* Bi12SiO20 (I23, no. 197): vdW-DF-cx cell volume 1021 Å³, number of atoms in the cell 66